Computed values

- BaZnGe (P63/mmc): r2SCAN Cv (T = 50 K) 36.3 J/(mol K), Cv (T = 100 K) 59.7 J/(mol K), Cv (T = 200 K) 70.5 J/(mol K), Cv (T = 298 K) 72.9 J/(mol K), Cv (T = 600 K) 74.4 J/(mol K), Cv (T = 1000 K) 74.7 J/(mol K)
- Sc2Rh3Ir3 (Pmmm, orthorhombic): r2SCAN E_above_hull 6 meV per atom, cohesive energy E_c 6.37 eV atom⁻¹, total DOS at the Fermi energy 0.98 per eV per atom, band value of the electronic specific heat coefficient 18.40 mJ/(mol K²), theoretical density 13.57 g/cm3, formation energy E_f calculated with spin–orbit coupling (SOC) -0.655 eV atom⁻¹
- ZnIn4 (I4/mmm, tetragonal): r2SCAN cohesive energy E_c 2.16 eV atom⁻¹, total DOS at the Fermi energy 0.39 per eV per atom, band value of the electronic specific heat coefficient 4.55 mJ/(mol K²), theoretical density 7.29 g/cm3
- Ca2NiSi3 (Fmmm, orthorhombic): r2SCAN E_above_hull 8 meV per atom, cohesive energy E_c 4.41 eV atom⁻¹, total DOS at the Fermi energy 0.37 per eV per atom, band value of the electronic specific heat coefficient 5.22 mJ/(mol K²), theoretical density 3.11 g/cm3